Computed values

Within LAK, MnV3P2 (I4mm) (remark: doubtful: it includes the strain energy of another functional's geometry) is found to have a formation energy per atom of -0.66 eV per atom.
Within r²SCAN, FePSe (P2₁/c, No. 14) is found to have an average Fe vibrational frequency ωav of 288 1/cm, an average P vibrational frequency ωav of 316 1/cm and an average Se vibrational frequency ωav of 217 1/cm.
C₆H₁₁Cl₁₃N₂Zn₆ (C2, No. 5) was studied in HSE, where its computed band-gap energy equals 5.22 eV.
Tl₃NiMn₂F₉ (P3̄m1, No. 164) was studied in r2SCAN+U shifted to the HSE06 gap, where its direct optical absorption onset E_onset at 1 μm⁻¹ equals 4.67 eV, its computed excess of the optical onset over the energy gap equals 0.12 eV, its direct optical absorption onset E_onset at 10 μm⁻¹ equals 5.16 eV, its α at 589 nm (direct transitions only) equals 0.00 per μm and its η_max of an ideal 0.5 μm thick solar cell (direct transitions only) equals 0.0 %.
Within r²SCAN, K₄UO₂(PO₄)₂ (P4₂/nmc, No. 137) is found to have a magnetization M of 0.00 μB/atom.
Within r²SCAN, AgAlP₂S₆ (Fdd2, No. 43) is found to have a phonon free energy at 50 K of 48 meV per atom, a phonon free energy at 100 K of 44 meV per atom, a phonon free energy at 200 K of 28 meV per atom, a phonon free energy at 298 K of 3 meV per atom, a phonon free energy at 600 K of -113 meV per atom and a phonon free energy at 1000 K of -324 meV per atom.
Ca₄IrAg (C2/c, No. 15) was studied in r²SCAN, where its average Ca Bader charge equals 1.18 e, its average Ir Bader charge equals -2.49 e and its average Ag Bader charge equals -2.25 e.
Within r2SCAN+U, CuCr(PO4)2 (P21/m) is found to have a ⟨V_Bader⟩(Cu) of 9.4 Å3, a ⟨V_Bader⟩(Cr) of 7.2 Å3, a ⟨V_Bader⟩(P) of 2.8 Å3 and a ⟨V_Bader⟩(O) of 13.8 Å3.